DFT results

Hf2O3Se (P21)
functional: r²SCAN+rVV10
conventional cell volume (Z = 2): 176.3 Å³

Nb2ZnC (P63/mmc)
functional: PET-OMat-S (machine-learned potential)
conventional cell volume (Z = 2): 118.8 Å³

rhombohedral PdPbBr$_6$ (R$\bar{3}$m, no. 166)
functional: PBEsol
conventional cell volume (hexagonal axes): 791.3 Å³
number of formula units Z: 3

tetragonal Li$_2$Nb$_5$Pd (P4mm, no. 99)
functional: r2SCAN
conventional cell volume: 275.7 Å³
number of formula units Z: 2
volume per atom: 17.23 Å³

orthorhombic KNaNb$_2$Se$_6$ (Cmm2, no. 35)
functional: GAM
remark: doubtful: it relaxed to a cell whose proportions differ from the given one's by over 8%
conventional cell volume: 583.2 Å³
number of formula units Z: 2

trigonal Ti(CO$_3$)$_2$ (titanium(IV) carbonate) (P$\bar{3}$, no. 147)
functional: HSEsol
conventional cell volume (Z = 1): 102.5 Å³

rock-salt SnTe (Fm-3m)
functional: r2SCAN
conventional cell volume (Z = 4): 258.3 Å³

orthorhombic TaIrAu (Imm2, no. 44)
functional: r2SCAN
conventional cell volume: 97.23 Å³
number of formula units Z: 2

monoclinic In$_4$SnO$_8$ (C2/m, no. 12)
functional: r2SCAN
conventional cell volume: 374.1 Å³
number of formula units Z: 2
volume per atom: 14.39 Å³

tetragonal Zn$_4$ZrN$_2$As$_2$ (P4/mmm, no. 123)
functional: PBEsol
conventional cell volume: 135.9 Å³
number of atoms in the cell: 9
volume per atom: 15.10 Å³

trigonal Mg$_2$CdO$_3$ (P$\bar{3}$m1, no. 164)
functional: r2SCAN
conventional cell volume (Z = 1): 63.24 Å³

triclinic Ag$_2$AlGaSSe$_3$ (P1, no. 1)
functional: r²SCANh
conventional cell volume: 190.0 Å³
number of formula units Z: 1
volume per atom: 23.76 Å³

trigonal SrMgCu$_2$Zn$_2$ (P$\bar{3}$m1, no. 164)
functional: PBEsol
conventional cell volume (6 atoms): 113.9 Å³
volume per atom: 18.98 Å³

orthorhombic Zn$_4$SSe$_3$ (Pmm2, no. 25)
functional: PET-OMat-S+D3(BJ) (machine-learned potential)
conventional cell volume: 174.6 Å³
number of formula units Z: 1
volume per atom: 21.83 Å³

orthorhombic LiAlS$_2$ (lithium aluminum disulfide) (Pmc2$_1$, no. 26)
functional: r2SCAN
conventional cell volume: 158.1 Å³
number of atoms in the cell: 8

orthorhombic Ti$_3$Mo (Imma, no. 74)
functional: r2SCAN
conventional cell volume: 263.9 Å³
number of atoms in the cell: 16
volume per atom: 16.49 Å³